{"compound": "ZrSeS", "space_group": "P3m1, No. 156", "method": "BLYP", "remark": "it relaxed far from the starting structure", "volume of the conventional unit cell (Z = 1) [Å³]": 140.2}
{"compound": "Pb₂O(CO₃)", "space_group": "C2/m, No. 12", "method": "r2SCAN+rVV10", "volume of the conventional unit cell [Å³]": 424.5, "number of formula units Z": 4}
{"compound": "MgIn2SnN4", "space_group": "I-42m", "method": "BLYP", "unit-cell volume [Å³]": 257.2, "number of atoms in the cell": 16}
{"compound": "SiGe", "space_group": "Cm, No. 8", "method": "GFN1-xTB (tight binding)", "volume of the unit cell [Å³]": 369.8, "number of formula units Z": 8}
{"compound": "Na2O2", "space_group": "P-62m", "method": "r2SCANh", "cell volume V [Å³]": 144.2, "number of formula units Z": 3, "volume per atom [Å³]": 12.02}
{"compound": "Bi₂CuO₄", "space_group": "I4/mmm, No. 139", "method": "SevenNet-0 (machine-learned potential)", "unit cell volume (14 atoms) [Å³]": 196.5}
{"compound": "LaIrPoO6", "space_group": "P312", "method": "HSE06", "conventional cell volume (9 atoms) [Å³]": 130.5, "volume per atom [Å³]": 14.50}
{"compound": "Nb5Rh4Ir", "space_group": "P4/mmm", "method": "r²SCAN", "unit cell volume [Å³]": 156.7, "number of formula units Z": 1}